Simulation summary

Within r2SCAN+rVV10, amorphous Ta60Ba20La10Si10 oxide (remark: a learned potential made the glass) is found to have a Cahill–Pohl κ_min at room temperature of 0.69 W/m-K, a Cahill-Pohl minimum thermal conductivity at high temperature of 0.74 W/m-K, a longitudinal acoustic velocity of 3.91 km/s and a transverse acoustic velocity of 2.05 km/s.
ZnPb4SSe4 (Imm2) was studied in LDA, where its calculated bandgap equals 0.0 eV.
Eu6SbO12 (R-3) was studied in r2SCAN, where its formation energy equals -2.9 eV/atom.
sinoite (disilicon dinitride oxide) was studied in HSE06, where its shear modulus (isotropic average) equals 102 GPa, its orientation-averaged Young's modulus equals 247 GPa, its isotropic Poisson ratio ν equals 0.215, its elastic stiffness constant C11 equals 336 GPa, its elastic stiffness constant C12 equals 90.4 GPa and its elastic stiffness constant C13 equals 58.6 GPa. In experiments on Si2ON2 (Cmc21), the shear modulus is 92 GPa (ceramic, hot-pressed), the Young's modulus is 230 GPa (ceramic, extrapolated to zero porosity, MgO additive, ultrasonic phase comparison) and the Poisson's ratio is 0.2 (ceramic, hot pressed with 5 wt% MgO, 99% dense).